formula, space group, system, measured, functional, result
Na2CdPbS2Se2, No. 42, -, -, DFT (r2SCAN), lowest zone-center optical phonon frequency (negative if imaginary) 39.71 cm⁻¹
Ca2Pd6Bi, No. 12, -, -, DFT (r2SCAN), 3d-projected local density of states at the Fermi level per eV per calcium atom 0.21; 4d-projected local density of states at the Fermi level per eV per palladium atom 0.33; 6s-projected local density of states at the Fermi level per eV per bismuth atom 0.080; 6p-projected local density of states at the Fermi level per eV per bismuth atom 0.72
vanadium(IV) oxide, No. 128, -, -, r²SCAN+U, largest atom-resolved magnetic moment 0.74 μB; magnetization 0.00 T; FM stabilisation energy against the most favourable competing order -12 meV per magnetic atom
Sr2CaMoO6, P21/c, "Mo vacancy, in the growth that favours it most", -, r²SCAN with HSE06 band edges, ΔE_f(q = +4) with the Fermi energy at the VBM 1.29 eV; ΔE_f(q = +3) with the Fermi energy at the VBM 1.85 eV; ΔE_f(q = +2) with the Fermi energy at the VBM 3.13 eV; ΔE_f(q = +1) with the Fermi energy at the VBM 5.38 eV; ΔE_f(q = 0) with the Fermi energy at the VBM 7.19 eV; ΔE_f(q = -1) with the Fermi energy at the VBM 9.37 eV
V2TiMoS8, No. 25, -, -, r²SCAN+D3(BJ), lowest zone-center optical phonon frequency (negative if imaginary) 31.04 cm⁻¹
PbCo(SeO3)2, Pna21, -, "PbCo(SeO3)2 (α, orthorhombic): density 6.205 g/cm³ (single crystal, calculated from X-ray cell)", r²SCAN+U, energy above hull (E_hull) 0.0 meV/atom; mass per unit volume 6.16 g cm⁻³; ΔH_f (incl. SOC) -1.132 eV atom⁻¹
NaCaMgSbSe, No. 156, -, -, DFT (r2SCAN), mass per unit volume 3.55 g cm⁻³; energy relative to the most stable decomposition products 100 meV/atom; crystal binding energy relative to isolated atoms 3.21 eV atom⁻¹
LiTl3Mn2Cl8, No. 164, -, -, r²SCAN+U+rVV10 shifted to the HSE06 gap, ordinary refractive index at 589 nm 1.89; RI at 589 nm (along c) 1.98
beta-lithium orthophosphate, -, "native O interstitial (O_{i}), in the growth regime where the defect forms most readily", -, r²SCAN with HSE06 band edges, ΔE_f(q = +2) with the Fermi energy at the VBM 2.54 eV; ΔE_f(q = +1) with the Fermi energy at the VBM 2.24 eV; ΔE_f(q = 0) with the Fermi energy at the VBM 3.59 eV; ΔE_f(q = -1) with the Fermi energy at the VBM 7.67 eV; ΔE_f(q = -2) with the Fermi energy at the VBM 12.22 eV
Ni2PdGe4, No. 166, -, -, DFT (r2SCAN), interband part of Im ε(ω) at a photon energy of 3 eV 15; interband part of Im ε(ω) at a photon energy of 5 eV 9.9
Lu4Zr3O12, No. 2, -, -, DFT (r2SCAN), second-order elastic constant C11 283 GPa; second-order elastic constant C12 143 GPa; second-order elastic constant C13 135 GPa; second-order elastic constant C22 308 GPa; second-order elastic constant C23 118 GPa; second-order elastic constant C33 228 GPa
Yb3Pd4Ge4, Immm, -, -, DFT (r2SCAN), 5d-projected local density of states at the Fermi level per eV per ytterbium atom 0.40; 4f-projected local density of states at the Fermi level per eV per ytterbium atom 2.37; 4d-projected local density of states at the Fermi level per eV per palladium atom 0.25; 4s-projected local density of states at the Fermi level per eV per germanium atom 0.020; 4p-projected local density of states at the Fermi level per eV per germanium atom 0.51
Y2AuSi, No. 38, -, -, DFT (r2SCAN), 4d-projected local density of states at the Fermi level per eV per yttrium atom 0.45; 5d-projected local density of states at the Fermi level per eV per gold atom 0.047; 3p-projected local density of states at the Fermi level per eV per silicon atom 0.095
NaScPo2, No. 166, -, -, r²SCAN+rVV10, principal EFG component V_zz at the Na site -0.102 ×10²¹ V/m²; EFG asymmetry (Na) 0.00; modulus of the sodium nuclear quadrupole coupling e²Qq/h 0.257 MHz; position of the highest-frequency peak in the sodium NQR spectrum 0.129 MHz; principal EFG component V_zz at the Sc site -0.41 ×10²¹ V/m²; EFG asymmetry (Sc) 0.00
BaSrMgAsP, Cmc21, "(010) surface, ending in Ba over As, from the bulk band edges", -, r²SCAN+rVV10, surface electron affinity (EA) 1.81 eV
Sr2PdPtO6, No. 148, -, -, DFT (r2SCAN), in-plane (ab) hole effective mass 2.5 m_0; effective hole mass along the crystallographic c axis 2.4 m_0